Simulation summary

## La2PdAu3Sn2 in P3m1
r²SCAN results
calculated bandgap energy: 0.00 eV

## ZrNi<sub>4</sub>P<sub>2</sub> in No. 136, Hf substitutional on Zr, on 1 of 4 sublattice sites
r²SCAN results
substitutional energy: 0.33 eV

## Ba<sub>4</sub>CaS<sub>5</sub>(10-17) in No. 166, half a layer of S termination above Ba, S, Ba, S and Ca, from the bulk band edges
HSE results
surface ionisation energy: 5.09 eV

## NaAlSe<sub>2</sub>(110) in No. 122, d<sub>slab</sub> = 9.4 Å
r²SCAN results
surface energy γ: 0.46 J m-2

## Ti/CdS(10-10)
r²SCAN results
γ<sub>int</sub>: -1.74 J m-2

## La<sub>8</sub>As<sub>3</sub>SeS<sub>4</sub> in No. 166
r²SCAN results
maximum phonon energy: 30 meV

## CaFeInO<sub>4</sub> in No. 63
r²SCAN+U shifted to the HSE06 gap results
direct absorption onset at α = 1 μm⁻¹: 3.32 eV
calculated excess of the optical onset over the energy gap: 0.18 eV
direct absorption onset at α = 10 μm⁻¹: 4.42 eV
linear absorption coefficient (direct transitions, 589 nm): 0.00 per μm
limiting efficiency of a 0.5-micrometre-thick solar cell based on the direct absorption spectrum: 2.2 %

## melt-quenched amorphous Al<sub>2</sub>O<sub>3</sub>, interstitial Mg atom, mean value for the sites sampled
HSE results
remark: this method missed its lab check; a learned potential made the glass
E<sub>t</sub> − E<sub>V</sub>, vertical transition +1 → +2: 2.62 eV
E<sub>CBM</sub> − ε<sub>vert</sub>(+1→+2): 2.85 eV
E<sub>t</sub> − E<sub>V</sub>, vertical transition 0 → +1: 2.11 eV
E<sub>CBM</sub> − ε<sub>vert</sub>(0→+1): 3.36 eV

## C<sub>28</sub>H<sub>22</sub>N<sub>2</sub>O<sub>18</sub>Sm<sub>2</sub> in No. 2
r²SCAN+rVV10 results
remark: 4f levels left out
energy above the hull (EAH): 171 meV atom⁻¹
mass per unit volume: 2.34 g/cc

## AgCuAl2S4 in I-4
GGA-PBEsol results
ε<sub>s</sub>: 8.6

## Ca<sub>4</sub>SiN<sub>4</sub> in No. 14
r²SCAN results
hole effective mass at 13 degrees from the crystallographic c direction: 3.2 mₑ
effective mass of holes at 13° to the bc-plane normal: 8.2 mₑ
m*<sub>h</sub>,b: 8.9 mₑ

## Mn<sub>4</sub>P<sub>3</sub> in No. 12, under an applied pressure of 9 GPa
GGA-PBEsol results
remark: doubtful: the cells may be in different spin or electronic states, so their differences needn't come from the stated change
average DOS within approximately ±0.4 eV of the Fermi level: 0.854 states/eV per atom
spin polarisation near the Fermi level: 9.99 %
maximum local spin moment: 1.699 Bohr magnetons

## B3 BeS, +2% equibiaxial strain in (001), other strain components zero
LDA (VWN) results
hole effective mass (harmonic mean over directions): 0.498 mₑ

## Mg<sub>2</sub>ZnP<sub>2</sub> in No. 156
Boltzmann equation in r²SCAN+rVV10 results
ratio of coherence conductivity κ<sub>c</sub> to total lattice thermal conductivity κ<sub>L</sub> at 300 K (BTE with the r2SCAN functional): 10.53 %
ratio of κ<sub>L</sub> in the most conductive direction to that in the least conductive at 300 K (Boltzmann transport, r²SCAN): 1.65
worst-direction phonon thermal conductivity k<sub>ph</sub> at 300 K (Boltzmann transport, r2SCAN): 1.53 W/(m·K)
r2SCAN BTE mode-averaged phonon linewidth normalized by frequency at 300 K: 4.42 %
average lattice thermal conductivity at 300 K (r2SCAN+rVV10): 2.19 W/(m·K)

## Ba<sub>2</sub>Li<sub>4</sub>Sn<sub>2</sub>SeS<sub>5</sub>Te<sub>2</sub> in No. 8
PET-OMat-S+D3(BJ) (machine-learned potential) results
Hill-averaged shear modulus G<sub>H</sub>: 16.16 GPa
modulus of elasticity (Hill average): 41.76 GPa
ν (Hill average): 0.292
longitudinal sound velocity v<sub>l</sub> (polycrystalline): 3.634 km s⁻¹
shear sound speed (polycrystalline): 1.970 km s⁻¹
Debye temperature from elastic constants: 221.6 K

## film of Ga<sub>2</sub>AsP(001) [zincblende (100)] on BeSe(100)
r²SCAN+rVV10 results
W<sub>sep</sub>: 0.70 J m-2
shortest distance across the interface: 2.10 Å
dipole potential step across the interface: -0.46 eV